Simulation summary

compound & space group & theory & E(VB) − E(VB−1) [eV] \\
\hline
TiZr$_{2}$Pb$_{3}$O$_{9}$ & P3m1, #156 & DFT-r2SCAN & 0.42 \\
Cu$_{2}$ErDyO$_{2}$Se$_{2}$ & P4mm, #99 & DFT-r2SCAN & 0.00 \\
LiKO & Cmce, #64 & DFT-r2SCAN & 0.00 \\
Ra$_{2}$TeSe$_{2}$ & I4/mmm, #139 & r2SCAN+rVV10 & 0.00 \\
TmNaCs$_{2}$Br$_{6}$ & Fm$\bar{3}$m, #225 & r2SCAN+rVV10 & 0.00 \\
ordered Cd$_{0.5}$Zn$_{0.5}$Se & P$\bar{4}$m2, #115 & r2SCAN+rVV10 & 0.00 \\
LiBaAs & P-6m2 & r2SCAN+rVV10 & 0.41 \\
GaYF$_{6}$ & Fm$\bar{3}$m, #225 & DFT-r2SCAN & 0.00 \\
Ba2YAlTe5 & Cmc21 & r2SCAN+rVV10 & 0.02 \\
ErBaF$_{5}$ & C2/c, #15 & DFT-r2SCAN & 0.03 \\
half-Heusler BiNiY & F$\bar{4}$3m, #216 & DFT-r2SCAN & 0.00 \\
La2O2ICl & P4mm & DFT-r2SCAN & 0.00 \\
WBiO$_{4}$F & C2/m, #12 & DFT-r2SCAN & 0.23 \\
barite-type plumbous sulfate & - & DFT-r2SCAN & 0.01 \\
Ba2ZnH6 & Fm-3m & DFT-r2SCAN & 1.78 \\
ordered NaMg$_{0.5}$Cd$_{0.5}$Cl$_{3}$ & R3, #146 & DFT-r2SCAN & 0.01 \\
Sr10(PO4)6S & P-3 & DFT-r2SCAN & 0.00 \\
C$_{11}$H$_{15}$Cl$_{6}$NO$_{3}$ & P2$_{1}$, #4 & r2SCAN+rVV10 & 0.06 \\
RhGaSr$_{2}$O$_{5}$ & Cmc2$_{1}$, #36 & DFT-r2SCAN & 0.00 \\
C$_{13}$H$_{14}$O$_{2}$S$_{2}$ & P$\bar{1}$, #2 & r2SCAN+rVV10 & 0.01 \\
Tl2NdTbS4 & P2/m & r2SCAN+rVV10 & 0.71 \\
PdK$_{2}$C$_{2}$ & P$\bar{3}$m1, #164 & DFT-r2SCAN & 0.00 \\
MgB$_{2}$O$_{4}$ (magnesium metaborate) & Pbcn, #60 & DFT-r2SCAN & 0.00 \\
TiKCsS$_{3}$ & C2/c, #15 & r2SCAN+rVV10 & 0.20 \\
Tl3NbSe3S & R3m & r2SCAN+rVV10 & 0.35 \\
NaLi2YCl6 & R3 & DFT-r2SCAN & 0.00 \\
VTl$_{2}$LiO$_{4}$ & Cmc2$_{1}$, #36 & DFT-r2SCAN & 0.05 \\
BiTb$_{3}$Li$_{4}$Se$_{8}$ & R$\bar{3}$m, #166 & DFT-r2SCAN & 0.13 \\
Ca5Mo2N7 & P-1 & DFT-r2SCAN & 1.28 \\
AlAuMg$_{2}$Se$_{4}$ & I$\bar{4}$2m, #121 & r2SCAN+rVV10 & 0.12 \\
In$_{2}$SiTe$_{6}$ & C2/c, #15 & r2SCAN+rVV10 & 0.11 \\
α-P4S4 & C2/c & r2SCAN+rVV10 & 0.01 \\